Simulation summary

cadmium titanate in #161 (on the lattice of MgTiO3) was studied in G0W0+BSE, where its E_B of the lowest-lying direct exciton equals 0.375 eV and its 589 nm refractive index with excitonic contributions included equals 2.370.

aluminum arsenate in #4 was studied in HSE06+BSE, where its E_B of the lowest-lying direct exciton equals 1.855 eV and its 589 nm refractive index with excitonic contributions included equals 1.587. In experiments on AlAsO4 (trigonal, P3121), the refractive index is 1.596 (at 589.6 nm).

Within HSE06+BSE, ordered BCl0.5Br2.5 in #6 (at 2 GPa) is found to have an E_B of the lowest-lying direct exciton of 2.090 eV, an energy of the first bright exciton of 4.123 eV and a 589 nm refractive index with excitonic contributions included of 2.015.

Within HSE06+BSE, AlNbO4 in I-4m2 (-1% biaxial strain in the (001) plane) is found to have an E_B of the lowest-lying direct exciton of 0.515 eV and an energy of the first bright exciton of 2.587 eV.

K4SeSO6 in #156 (-2% biaxial strain in the (0001) plane) was studied in HSE06+BSE, where its E_B of the lowest-lying direct exciton equals 2.028 eV, its energy of the first bright exciton equals 4.189 eV and its 589 nm refractive index with excitonic contributions included equals 1.734.

Within HSE06+BSE, Rb2NaTiOF5 in I4mm is found to have an E_B of the lowest-lying direct exciton of 3.848 eV and an energy of the first bright exciton of 4.798 eV.

Within HSE06+BSE, sodium zinc arsenate in #82 is found to have an E_B of the lowest-lying direct exciton of 0.884 eV, an energy of the first bright exciton of 4.387 eV and a 589 nm refractive index with excitonic contributions included of 1.755.

thiourea phase V (CH4N2S) was studied in HSE06+BSE, where its E_B of the lowest-lying direct exciton equals 1.683 eV, its energy of the first bright exciton equals 3.634 eV and its 589 nm refractive index with excitonic contributions included equals 1.960.

MgSiO3 in C2/m (+2.4% biaxial strain in the (001) plane, other dimensions held) was studied in HSE06+BSE, where its E_B of the lowest-lying direct exciton equals 0.798 eV, its energy of the first bright exciton equals 5.649 eV and its 589 nm refractive index with excitonic contributions included equals 1.751. Experimentally, unstrained MgSiO3 (clinoenstatite, P21/c) has a refractive index of 1.654 (at 589 nm).

Within G0W0+BSE, CsLiWO4 in I-4 is found to have an E_B of the lowest-lying direct exciton of 3.301 eV, an energy of the first bright exciton of 4.419 eV and a 589 nm refractive index with excitonic contributions included of 1.610.

Within HSE06+BSE, potassium cyanide in #9 (at 1.5 GPa) is found to have an E_B of the lowest-lying direct exciton of 2.637 eV, an energy of the first bright exciton of 4.109 eV, a reflectivity at 589 nm of 5.394 % and an optical constant n at 589 nm of 1.605. As measured, KCN (Fm-3m) at ambient pressure has a refractive index of 1.41 (single crystal, at 589 nm, 298 K).

LuAlCl6 in #5 was studied in HSE06+BSE (remark: doubtful), where its E_B of the lowest-lying direct exciton equals 1.467 eV, its energy of the first bright exciton equals 4.896 eV and its 589 nm refractive index with excitonic contributions included equals 1.894.

tellurium dioxide in #43 (+1% uniaxial strain along [010]) was studied in HSE06+BSE, where its E_B of the lowest-lying direct exciton equals 0.572 eV, its energy of the first bright exciton equals 4.575 eV and its 589 nm refractive index with excitonic contributions included equals 2.328. As measured, unstrained TeO2 (phase not stated) has a refractive index of 2.26 (at 633 nm, circularly polarised light).

CsICl2 in P63/mmc was studied in HSE06+BSE, where its E_B of the lowest-lying direct exciton equals 2.936 eV.

Within HSE06+BSE, C3H12GaN in #160 is found to have an E_B of the lowest-lying direct exciton of 2.109 eV, an energy of the first bright exciton of 4.866 eV and a 589 nm refractive index with excitonic contributions included of 1.732.

scheelite zirconium germanate (-1.5% biaxial strain in the (001) plane) was studied in HSE06+BSE, where its E_B of the lowest-lying direct exciton equals 0.578 eV, its energy of the first bright exciton equals 5.625 eV and its 589 nm refractive index with excitonic contributions included equals 2.177.